Calculated properties

crystal	space group	functional	remark	formation energy per atom [eV atom⁻¹]	experiment
MgNbCu2	Fm-3m	AM05	-	0.11	-
YPtAl4	Cmcm	r²SCAN	-	-0.79	-
monoclinic ZrWN2	P2_1/m, #11	r²SCAN	-	-0.96	-
tetragonal MoSi2O7	P4bm, #100	r2SCAN+rVV10	-	-2.60	-
tetragonal ScCrRu4Ga2	P4/mmm, #123	r²SCAN	-	-0.34	-
monoclinic AlSe (aluminum monoselenide)	C2/m, #12	r2SCAN+rVV10	-	-0.80	-
monoclinic Ag2CdSnS4	Pm, #6	r2SCAN+rVV10	-	-0.37	Ag2CdSnS4 (phase not stated): formation enthalpy = -383.3 kJ/mol (298 K)
tetragonal U2NBiS2	P-4m2, #115	rVV10	-	-0.75	-
trigonal InTiNbO6	P-31c, #163	r²SCAN	-	-2.74	-
rhombohedral Fr2RaZn3F12	R-3m, #166	r²SCAN	-	-2.69	-
CrCu2Pd	Fm-3m	RPA@PBEsol	not the ground state; doubtful: it includes the strain energy of another functional's geometry	0.09	-
tetragonal Sc2MnAgC	P4/mmm, #123	SOGGA	not the ground state; doubtful: it includes the strain energy of another functional's geometry	-0.32	-
orthorhombic NiMnO2(OH)	Cmc2_1, #36	r²SCAN	-	-1.54	-
orthorhombic Lu2W2O9	Cmce, #64	r2SCANh	-	-2.87	-
orthorhombic Y4NS3	Cmmm, #65	r²SCAN	-	-2.15	-
chalcopyrite copper aluminum diselenide	-	SevenNet-0 (machine-learned potential)	-	-0.65	-